First-principles data

Calculations on MnNaP2O7 [P2_1, monoclinic] with r2SCAN+U yield a width of the fully spin-polarized energy window below the VBM of 0.79 eV and an E_CBM(opposite spin) − E_CBM of 2.18 eV.
Calculations on Fe4Mn2BaO11 [Cc, monoclinic] with r2SCAN+U yield a width of the fully spin-polarized energy window below the VBM of 0.31 eV and an E_CBM(opposite spin) − E_CBM of 0.41 eV.
Calculations on MgInNpCl6 [P-31c] with r2SCAN+U yield a width of the fully spin-polarized energy window below the VBM of 0.60 eV and an E_CBM(opposite spin) − E_CBM of 0.82 eV.
With r2SCAN+U, we obtain for V4O3F5 [Cm, monoclinic] a width of the fully spin-polarized energy window below the VBM of 3.41 eV and an E_CBM(opposite spin) − E_CBM of 1.67 eV.
Calculations on CsLiNbCl6 [P-31c] with r2SCAN+rVV10 yield a width of the fully spin-polarized energy window below the VBM of 2.58 eV and an E_CBM(opposite spin) − E_CBM of 0.44 eV.
With r2SCAN, we obtain for VSbSe4O12 [P2_1/c, monoclinic] a width of the fully spin-polarized energy window below the VBM of 2.30 eV and an E_CBM(opposite spin) − E_CBM of 0.27 eV.
With r2SCAN, we obtain for MgPt3S6O24 [R3, rhombohedral] a width of the fully spin-polarized energy window below the VBM of 0.69 eV and an E_CBM(opposite spin) − E_CBM of 0.01 eV.
Calculations on GdSiBO5 [P3_1, trigonal] with r2SCAN yield a width of the fully spin-polarized energy window below the VBM of 0.01 eV and an E_CBM(opposite spin) − E_CBM of 1.60 eV.